We ran r2SCAN on V2W2Mo3 [C2/m] and found that its unit cell volume is 211.0 Å³, its number of formula units Z is 2 and its volume per atom is 15.07 Å³.
We ran LDA on CaZnCdSO6 [R3, No. 146] (remark: doubtful: the cells may differ in a second way, such as a distortion that only some of them made, so their differences needn't come from the stated change) and found that its unit cell volume (hexagonal axes) is 307.9 Å³, its number of atoms in the cell is 30 and its volume per atom is 10.26 Å³.